DFT results

When electrons in Ag2CdGeS4 (I-42m) is calculated with HSE06 + SOC, the Seebeck coefficient α for a doping density of 1e+18/cm³ at 300 K is -280 μV K⁻¹, the Seebeck coefficient α for a doping density of 1e+19/cm³ at 300 K is -111 μV K⁻¹ and the Seebeck coefficient α for a doping density of 1e+20/cm³ at 300 K is -30 μV K⁻¹.

We ran r2SCAN + SOC on holes in Ba3Hf2O7 (I4/mmm) and found that its Seebeck coefficient α for a doping density of 1e+18/cm³ at 300 K is 734 μV K⁻¹, its Seebeck coefficient α for a doping density of 1e+19/cm³ at 300 K is 536 μV K⁻¹, its Seebeck coefficient α for a doping density of 1e+20/cm³ at 300 K is 340 μV K⁻¹ and its Seebeck coefficient α for a doping density of 1e+21/cm³ at 300 K is 160 μV K⁻¹.

When holes in KScF4 (C2/m) is calculated with r2SCAN + SOC (remark: The holes are so heavy that they may hop rather than move in bands, which the calculation assumes), the Seebeck coefficient α for a doping density of 1e+18/cm³ at 300 K is 816 μV K⁻¹, the Seebeck coefficient α for a doping density of 1e+19/cm³ at 300 K is 618 μV K⁻¹, the Seebeck coefficient α for a doping density of 1e+20/cm³ at 300 K is 419 μV K⁻¹ and the Seebeck coefficient α for a doping density of 1e+21/cm³ at 300 K is 219 μV K⁻¹.

We ran r2SCAN + SOC on holes in Sn4GeSe5 (I4) (remark: The undoped crystal's own electrons and holes change the coefficient by 10 μV/K or more up to 10¹⁹ per cm³ at 600 K and up to 10²⁰ at 900 K, and the second set's often at heavier doping and lower temperature too. Those values hang on the gap, and on giving electrons and holes the same relaxation time. r2SCAN usually makes a gap too narrow. HSE06 gives these bands a gap of 0.34 eV) and found that its Seebeck coefficient α for a doping density of 1e+18/cm³ at 300 K is 421 μV K⁻¹, its Seebeck coefficient α for a doping density of 1e+19/cm³ at 300 K is 239 μV K⁻¹, its Seebeck coefficient α for a doping density of 1e+20/cm³ at 300 K is 101 μV K⁻¹ and its Seebeck coefficient α for a doping density of 1e+21/cm³ at 300 K is 40 μV K⁻¹.

We ran r2SCAN + SOC on electrons in C2H18N8O8P2 (P-1) and found that its Seebeck coefficient α for a doping density of 1e+18/cm³ at 300 K is -476 μV K⁻¹, its Seebeck coefficient α for a doping density of 1e+19/cm³ at 300 K is -282 μV K⁻¹, its Seebeck coefficient α for a doping density of 1e+20/cm³ at 300 K is -119 μV K⁻¹ and its Seebeck coefficient α for a doping density of 1e+21/cm³ at 300 K is -55 μV K⁻¹.

We ran r2SCAN + SOC on holes in AgCd2AlTe4 (I-42m) and found that its Seebeck coefficient α for a doping density of 1e+18/cm³ at 300 K is 466 μV K⁻¹, its Seebeck coefficient α for a doping density of 1e+19/cm³ at 300 K is 278 μV K⁻¹, its Seebeck coefficient α for a doping density of 1e+20/cm³ at 300 K is 125 μV K⁻¹ and its Seebeck coefficient α for a doping density of 1e+21/cm³ at 300 K is 39 μV K⁻¹.

When holes in La2(CN2)NCl (Cmmm) is calculated with HSE06 + SOC, the Seebeck coefficient α for a doping density of 1e+18/cm³ at 300 K is 562 μV K⁻¹, the Seebeck coefficient α for a doping density of 1e+19/cm³ at 300 K is 366 μV K⁻¹, the Seebeck coefficient α for a doping density of 1e+20/cm³ at 300 K is 185 μV K⁻¹ and the Seebeck coefficient α for a doping density of 1e+21/cm³ at 300 K is 43 μV K⁻¹.

When holes in MgHgSi2As4 (I-4) is calculated with HSE06 + SOC, the Seebeck coefficient α for a doping density of 1e+18/cm³ at 300 K is 430 μV K⁻¹, the Seebeck coefficient α for a doping density of 1e+19/cm³ at 300 K is 255 μV K⁻¹, the Seebeck coefficient α for a doping density of 1e+20/cm³ at 300 K is 142 μV K⁻¹ and the Seebeck coefficient α for a doping density of 1e+21/cm³ at 300 K is 73 μV K⁻¹.